Calculated properties

Task: estimate the MACE-MPA-0 (machine-learned potential) result for Mg$_{2}$Ni$_{2}$Al in Immm, #71.
Answer: cell volume (10 atoms) 155.7 Å³

Task: estimate the r2SCAN+SOC result for PdAuGa2 in P4/mmm.
Answer: cell volume 62.47 Å³, number of atoms in the cell 4 and volume per atom 15.62 Å³

Q: What does AM05 give for LuZr$_{3}$ in P4/mmm, #123?
A: The unit cell volume is 93.87 Å³ and the number of atoms in the cell is 4.

Task: estimate the r2SCAN+rVV10 result for BeAl$_{2}$SiN$_{4}$ in Pc, #7.
Answer: unit cell volume 149.0 Å³ and number of formula units Z 2